Computed values

crystal  symmetry  theory  result  observed
Rb$_2$CuV$_2$O$_4$(PO$_4$)$_2$  P2$_1$/c, no. 14  r²SCAN  G 24.3 GPa; tensile modulus 60.7 GPa; negative ratio of transverse to axial strain 0.25; theoretical density 3.63 g/cm³; hydrostatic bulk modulus 39.5 GPa; A^U 0.70  -
Sc$_{12}$Ni$_6$In  Im$\bar{3}$, no. 204  r²SCAN  G 37.0 GPa; tensile modulus 96.2 GPa; negative ratio of transverse to axial strain 0.30; theoretical density 4.56 g/cm³; hydrostatic bulk modulus 80.9 GPa; A^U 0.01  -
GaNb$_5$O$_{12}$  P$\bar{1}$, no. 2  r²SCAN  G 96 GPa; tensile modulus 253 GPa  -
SrCoSn$_3$  I4mm, no. 107  r²SCAN  G 28.9 GPa; tensile modulus 76.0 GPa; negative ratio of transverse to axial strain 0.31; theoretical density 6.89 g/cm³; hydrostatic bulk modulus 67.5 GPa; A^U 0.13  -
Ti$_2$ZnIn  P4/mmm, no. 123  r²SCAN  G 67.1 GPa; tensile modulus 166 GPa; negative ratio of transverse to axial strain 0.24; theoretical density 6.61 g/cm³; hydrostatic bulk modulus 106 GPa; A^U 0.51  -
ordered Ba$_{0.5}$Ca$_{0.5}$Pt  P$\bar{6}$m2, no. 187  r²SCAN  G 21.7 GPa; tensile modulus 58.0 GPa; negative ratio of transverse to axial strain 0.34; theoretical density 8.60 g/cm³; hydrostatic bulk modulus 58.3 GPa; A^U 0.25  -
ScMn$_2$Pd$_5$  I4/mmm, no. 139  r²SCAN  G 63.9 GPa; tensile modulus 168 GPa; negative ratio of transverse to axial strain 0.31; theoretical density 9.34 g/cm³; hydrostatic bulk modulus 149 GPa; A^U 0.80  -
CdSnO3  Pnma  r²SCAN  G 82.6 GPa; tensile modulus 216 GPa; negative ratio of transverse to axial strain 0.31; theoretical density 7.65 g/cm³; hydrostatic bulk modulus 186 GPa; A^U 0.02  density = 7.615 g/cm³ (perovskite type, X-ray cell volume); CdSnO3 (phase not stated): bulk modulus = 185 GPa
LaY3Se4  P63/mmc  r2SCAN+rVV10  G 38.0 GPa; tensile modulus 98.7 GPa; negative ratio of transverse to axial strain 0.30; theoretical density 6.05 g/cm³; hydrostatic bulk modulus 82.0 GPa; A^U 1.1  -
orthorhombic Ca$_3$AsN  -  r2SCAN+rVV10  G 50 GPa; tensile modulus 121 GPa  -
Ca$_3$FeO$_6$  R$\bar{3}$, no. 148  r²SCAN  G 39 GPa; tensile modulus 105 GPa  -
Fe2B  Fddd  r²SCAN  G 134 GPa; tensile modulus 338 GPa; negative ratio of transverse to axial strain 0.26; theoretical density 7.39 g/cm³; hydrostatic bulk modulus 235 GPa; A^U 0.05  Fe2B (I4/mcm): Young's modulus = 284 GPa (298 K), Poisson's ratio = 0.18, bulk modulus = 164 GPa; Fe2B (tetragonal, I4/mcm): density = 7.32 g/cm³